Computed values

[PBEsol+DMFT] In₂Co (I4/mcm): Sommerfeld coefficient γ = 6.219 mJ/(mol K²)
[DFT-r2SCAN] CuSr₂O₂Br (R3̄m): vibrational entropy at 50 K = 25.8 J/(mol K), vibrational entropy at 100 K = 72.6 J/(mol K), vibrational entropy at 200 K = 144.0 J/(mol K), vibrational entropy at 298 K = 194.4 J/(mol K), vibrational entropy at 600 K = 291.6 J/(mol K), vibrational entropy at 1000 K = 366.6 J/(mol K)
[DFT-r2SCAN] RuSi (P4/nmm): lowest zone-center optical phonon frequency (negative if imaginary) = 148.0 cm^-1, directionally averaged linear coefficient of thermal expansion (CTE) at 300 K = 5.910 10⁻⁶/K, Grüneisen parameter at 300 K = 1.387, isobaric heat capacity Cp at T = 300 K = 43.82 J/(mol K), S_298.15 = 47.16 J/(mol K)
[PBEsol+DMFT] Co₂B (I4/mcm): Sommerfeld coefficient γ = 32.31 mJ/(mol K²) [experiment: Sommerfeld coefficient 13.401 mJ/(mol K²)]
[PBEsol+DMFT] 1T-PdSe2 (P-3m1), (11-20) surface, 3.8 Å film: Sommerfeld coefficient γ = 4.029 mJ/(mol K²)
[DFT-r2SCAN] IrMnTi₂ (P4/mmm): convex hull distance ΔE_hull = 15 meV atom⁻¹, cohesive energy of the solid = 5.60 eV/atom, N(EF) = 0.16 per eV per atom, γ_band = 1.48 mJ/(mol K²), volumetric mass density = 10.29 g/cm^3, formation energy with SOC = -0.664 eV/atom
[DFT-r2SCAN] CuCo₃Y₂Ge₄ (P4̄m2): convex hull distance ΔE_hull = 59 meV atom⁻¹, cohesive energy of the solid = 4.68 eV/atom, N(EF) = 0.52 per eV per atom, γ_band = 12.3 mJ/(mol K²), volumetric mass density = 7.38 g/cm^3
[PBEsol+DMFT] CoAl5 (I4/mcm): Sommerfeld coefficient γ = 4.356 mJ/(mol K²)
[PBEsol+DMFT at 600 K with a fixed double counting] Fe₂Y₃Si₃ (Cmcm): minimum of the magnetic-ion character at the VBM and at the CBM (DMFT, 0 if gapless or if the gap is set by a wide band) = 0.00 %, electronic heat capacity coefficient by DMFT = 16.32 mJ/(mol K²)
[DFT-r2SCAN] RhFe₄ (I4/m): convex hull distance ΔE_hull = 7 meV atom⁻¹, cohesive energy of the solid = 4.95 eV/atom, N(EF) = 0.44 per eV per atom, γ_band = 5.20 mJ/(mol K²), volumetric mass density = 8.75 g/cm^3
[PBEsol+DMFT] epsilon-TiO, -2.4% biaxial strain in the (10-10) plane, other dimensions held: Sommerfeld coefficient γ = 0.504 mJ/(mol K²)
[DFT-r2SCAN] AuAgTi₄ (P4/mmm): convex hull distance ΔE_hull = 72 meV atom⁻¹, cohesive energy of the solid = 4.38 eV/atom, N(EF) = 0.43 per eV per atom, γ_band = 6.06 mJ/(mol K²), volumetric mass density = 8.06 g/cm^3, formation energy with SOC = -0.216 eV/atom
[DFT-r2SCAN] ZnPdIrMg (Pmmm): convex hull distance ΔE_hull = 11 meV atom⁻¹, cohesive energy of the solid = 4.10 eV/atom, N(EF) = 0.25 per eV per atom, γ_band = 2.40 mJ/(mol K²), volumetric mass density = 11.32 g/cm^3, formation energy with SOC = -0.485 eV/atom
[r2SCAN+rVV10] MgTe (R3m): CV at 50 K = 18.8 J/(mol K), CV at 100 K = 32.0 J/(mol K), CV at 200 K = 43.6 J/(mol K), CV at 298 K = 46.8 J/(mol K), CV at 600 K = 49.0 J/(mol K), CV at 1000 K = 49.6 J/(mol K)
[PBEsol+DMFT] Pd₂BaSb₂ (I4/mmm), +3.6% uniaxial strain along [100]: Sommerfeld coefficient γ = 4.890 mJ/(mol K²)
[PET-OMAD-S (machine-learned potential)] Rh₂As (Fm3̄m): lowest zone-center optical phonon frequency (negative if imaginary) = 211.4 cm^-1, directionally averaged linear coefficient of thermal expansion (CTE) at 300 K = 7.767 10⁻⁶/K, Grüneisen parameter at 300 K = 1.763, isobaric heat capacity Cp at T = 300 K = 70.62 J/(mol K), S_298.15 = 92.16 J/(mol K)
[DFT-r2SCAN] Bi₂Rh₃As₂ (P2₁/c): convex hull distance ΔE_hull = 81 meV atom⁻¹, cohesive energy of the solid = 4.14 eV/atom, N(EF) = 0.61 per eV per atom, γ_band = 10.08 mJ/(mol K²), volumetric mass density = 10.28 g/cm^3, formation energy with SOC = -0.302 eV/atom
[r2SCAN+rVV10] ZrSc₃Sb₄ (Cmmm): convex hull distance ΔE_hull = 18 meV atom⁻¹, cohesive energy of the solid = 4.76 eV/atom, N(EF) = 0.30 per eV per atom, γ_band = 5.76 mJ/(mol K²), volumetric mass density = 5.94 g/cm^3, formation energy with SOC = -1.040 eV/atom
[PBEsol+DMFT] Ti₂MgO₄ (Fd3̄m): Sommerfeld coefficient γ = 23.611 mJ/(mol K²)
[DFT-r2SCAN] AlZr₂Sc (Cmcm): convex hull distance ΔE_hull = 40 meV atom⁻¹, cohesive energy of the solid = 5.01 eV/atom, N(EF) = 1.04 per eV per atom, γ_band = 9.80 mJ/(mol K²), volumetric mass density = 5.00 g/cm^3
[r2SCAN, harmonic, at constant volume] rock-salt BaO (Fm-3m): CV(298 K) from r2SCAN harmonic phonons = 47.0 J/(mol K) [experiment: heat capacity 47 J/(mol K) (298 K)]
[DFT-r2SCAN] Ti₂ULi₂S₆ (C2/m): convex hull distance ΔE_hull = 43 meV atom⁻¹, cohesive energy of the solid = 4.89 eV/atom, N(EF) = 0.36 per eV per atom, γ_band = 9.5 mJ/(mol K²), volumetric mass density = 4.20 g/cm^3, formation energy with SOC = -1.642 eV/atom
[r2SCAN+rVV10] CuYbCs₂Cl₆ (Fm3̄m): convex hull distance ΔE_hull = 0.0 meV atom⁻¹, cohesive energy of the solid = 3.71 eV/atom, N(EF) = 0.55 per eV per atom, γ_band = 12.9 mJ/(mol K²), volumetric mass density = 4.40 g/cm^3, formation energy with SOC = -2.137 eV/atom
[PBEsol+DMFT] ZnCo₂Sc₂ (Immm): Sommerfeld coefficient γ = 12.940 mJ/(mol K²)
[DFT-r2SCAN] GaFeTb₃S₇ (P6₃): vibrational entropy at 50 K = 42 J/(mol K), vibrational entropy at 100 K = 126 J/(mol K), vibrational entropy at 200 K = 272 J/(mol K), vibrational entropy at 298 K = 378 J/(mol K), vibrational entropy at 600 K = 577 J/(mol K), vibrational entropy at 1000 K = 728 J/(mol K)
[DFT-r2SCAN] Ti3Ni2Pd2As4 (Pm): convex hull distance ΔE_hull = 0.0 meV atom⁻¹, cohesive energy of the solid = 4.67 eV/atom, N(EF) = 0.19 per eV per atom, γ_band = 5.0 mJ/(mol K²), volumetric mass density = 7.48 g/cm^3
[PBEsol+DMFT] Ti5S4 (I4/m): Sommerfeld coefficient γ = 20.727 mJ/(mol K²)
[DFT-r2SCAN] ZnPtRhTa (I4̄m2): convex hull distance ΔE_hull = 3 meV atom⁻¹, cohesive energy of the solid = 5.81 eV/atom, N(EF) = 0.23 per eV per atom, γ_band = 2.12 mJ/(mol K²), volumetric mass density = 15.23 g/cm^3, formation energy with SOC = -0.670 eV/atom
[a learned potential, harmonic, on a structure that the potential relaxed and DFT didn't] Sc₅Se₂ (C2/c): MLIP ratio of the top to the bottom of the first phonon gap (1 if gapless) = 1, MLIP zero-point energy E_ZPE = 31.8 meV atom⁻¹, vibrational entropy at 298 K from a machine-learning potential = 228.2 J/(mol K)
[PBEsol+DMFT] NiAl (P213): Sommerfeld coefficient γ = 1.956 mJ/(mol K²)
[DFT-r2SCAN] CoTa₄As (I422): convex hull distance ΔE_hull = 0.0 meV atom⁻¹, cohesive energy of the solid = 6.95 eV/atom, N(EF) = 0.31 per eV per atom, γ_band = 4.44 mJ/(mol K²), volumetric mass density = 14.88 g/cm^3, formation energy with SOC = -0.394 eV/atom
[DFT-r2SCAN] Ga₂Au₅Ag₅ (C2/m): convex hull distance ΔE_hull = 44 meV atom⁻¹, cohesive energy of the solid = 3.17 eV/atom, N(EF) = 0.27 per eV per atom, γ_band = 7.6 mJ/(mol K²), volumetric mass density = 13.25 g/cm^3, formation energy with SOC = -0.078 eV/atom